The Mössbauer signal from 189Os nuclei in B2 ZrOs was studied in r²SCAN, where its Os Mössbauer isomer shift with respect to the ¹⁸⁹Ir source equals -0.95 mm/s and its e²qQ for Os equals 0.00 mm/s. The Mössbauer signal from 189Os nuclei in Ba2OsO5(OH) [Cm] was studied in r²SCAN, where its Os Mössbauer isomer shift with respect to the ¹⁸⁹Ir source equals -2.06 mm/s. The Mössbauer signal from 189Os nuclei in PbOsF7 [P-1] was studied in r2SCAN+rVV10, where its Os Mössbauer isomer shift with respect to the ¹⁸⁹Ir source equals 0.22 mm/s. Within r²SCAN, the Mössbauer signal from 189Os nuclei in Gd3OsAl3Ge2 [P-62m] is found to have an Os Mössbauer isomer shift with respect to the ¹⁸⁹Ir source of -0.49 mm/s. Within r2SCAN+rVV10, the Mössbauer signal from 189Os nuclei in Cs4OsH6 [Im-3m] is found to have an Os Mössbauer isomer shift with respect to the ¹⁸⁹Ir source of 0.25 mm/s.